DFT results

Task: estimate the HSE06+BSE result for rhombohedral C5N4 in R3c, No. 161.
Answer: ground-state direct-exciton binding energy 3.297 eV, lowest bright exciton energy 5.396 eV and refractive index at 589 nm including excitonic effects 1.665